DFT results

1. ordered BeSnAs1.5P0.5 (space group C2), substitutional C impurity at the P site, in the growth regime where the defect forms most readily: r2SCAN with HSE06 band edges formation energy for EF in the middle of the band gap 2.06 eV
2. Cs3Tb2DyS6 (space group C2/m), Dy on Tb's site, in the growth that favours it most: r2SCAN+rVV10 with HSE06 band edges formation energy for EF in the middle of the band gap 0.01 eV
3. ordered In0.25Ga0.75N (space group P-43m), substitutional Ce impurity at the In site, reservoirs: phases into which the host would decompose: r2SCAN with HSE06 band edges (remark: further charges may be stable) formation energy for EF in the middle of the band gap 1.18 eV
4. Y6SeO12 (space group R-3), Li interstitial defect, reservoirs: phases into which the host would decompose: r2SCAN with HSE06 band edges (remark: further charges may be stable) formation energy for EF in the middle of the band gap 1.37 eV
5. double perovskite MoZnSr2O6 (space group I4/m), substitutional Tb impurity at the Sr site, in the growth regime where the defect forms most readily: r2SCAN with HSE06 band edges (remark: further charges may be stable) formation energy for EF in the middle of the band gap -0.15 eV
6. MgSrSi (space group Pnma), substitutional Li impurity at the Mg site, in the growth regime where the defect forms most readily: r2SCAN with HSE06 band edges formation energy for EF in the middle of the band gap -0.04 eV
7. SnTiO4 (space group I4_1md), O vacancy, Wyckoff position 8b at (0, 0.2, 0.24), most favourable chemical potential limit for the defect: r2SCAN with HSE06 band edges (remark: further charges may be stable) formation energy for EF in the middle of the band gap -0.18 eV
8. ordered CuIn0.5Al0.5S2 (space group I-42m), H interstitial defect, in the growth regime where the defect forms most readily: r2SCAN with HSE06 band edges formation energy for EF in the middle of the band gap 1.74 eV
9. stannite Cu2CdSnSe4 (space group I-42m), In on Cd's site, in the growth that favours it most: r2SCAN with HSE06 band edges (remark: further charges may be stable) formation energy for EF in the middle of the band gap 0.03 eV
10. OsSbSe (space group P2_1/c), substitutional S impurity at the Se site, in the growth regime where the defect forms most readily: r2SCAN with HSE06 band edges (remark: further charges may be stable) formation energy for EF in the middle of the band gap 0.12 eV
11. ZrSr6O8 (space group Fm-3m), native O interstitial, in the growth regime where the defect forms most readily: r2SCAN with HSE06 band edges formation energy for EF in the middle of the band gap 1.31 eV
12. SnCdAg2Se3S (space group Cm), substitutional vanadium impurity at the Sn site, in the growth regime where the defect forms most readily: r2SCAN+rVV10 with HSE06 band edges formation energy for EF in the middle of the band gap 1.38 eV
13. ordered CuGaSe0.5S1.5 (space group C2), substitutional Mg impurity at the Cu site, in the growth regime where the defect forms most readily: r2SCAN with HSE06 band edges formation energy for EF in the middle of the band gap 0.63 eV
14. brookite TiO2 (space group Pbca), Ga on Ti's site, in the growth that favours it most: r2SCAN with HSE06 band edges formation energy for EF in the middle of the band gap 0.70 eV
15. Au2O3 (space group Fdd2), native O interstitial, reservoirs: phases into which the host would decompose: r2SCAN with HSE06 band edges formation energy for EF in the middle of the band gap 1.73 eV
16. WZnN2 (space group P6_3/mmc), native N interstitial, reservoirs: phases into which the host would decompose: r2SCAN with HSE06 band edges (remark: further charges may be stable) formation energy for EF in the middle of the band gap 3.37 eV